{"compound": "CaGa2TiO6", "space_group": "R3", "method": "DFT (r2SCAN)", "volume of the conventional unit cell (hexagonal axes) [Å³]": 320.2, "number of atoms in the cell": 30}
{"compound": "V4O7", "space_group": "P-1", "method": "PBE0", "volume of the conventional unit cell [Å³]": 221.3, "number of formula units Z": 2}
{"compound": "NiLiN", "space_group": "No. 123", "method": "r²SCAN+rVV10", "volume of the conventional unit cell (Z = 1) [Å³]": 32.10}
{"compound": "Al2SeS", "space_group": "No. 164", "method": "PBE+D3(BJ)", "volume of the conventional unit cell [Å³]": 183.6, "number of formula units Z": 2, "volume per atom [Å³]": 22.95}